Computed values

Formula	Space group	Theory	Mean Bader basin volume (Ra) [Å³]	Mean Bader basin volume (La) [Å³]	Mean Bader basin volume (Cu) [Å³]	Mean Bader basin volume (Co) [Å³]	Mean Bader basin volume (O) [Å³]
Ra₂LaCu₂CoO₇	Pmmm, No. 47	r2SCAN+U	25.0	17.0	10.5	12.4	12.6